DFT results

Crystal, Symmetry, System, Functional, Remark, Result
RhSi3P3, "P21, No. 4", "(100)-oriented surface, Si termination above P, P, Si and Si, from the bulk band edges", HSE, -, surface ionization potential (IP) 5.72 eV
amorphous Ta2O5, -, interstitial C, HSE, this method missed its lab check; a learned potential made the glass, "standard deviation over sites of the vertical charge transition level above the VBM, charge +3 to +4 1.51 eV; standard deviation over sites of the vertical charge transition level above the VBM, charge +1 to +2 0.42 eV; standard deviation over sites of the vertical charge transition level above the VBM, charge 0 to +1 0.67 eV; standard deviation over sites of the vertical charge transition level above the VBM, charge -1 to 0 0.55 eV; standard deviation over sites of the vertical charge transition level above the VBM, charge -1 to -2 0.25 eV; standard deviation over sites of the vertical charge transition level above the VBM, charge -2 to -1 0.47 eV"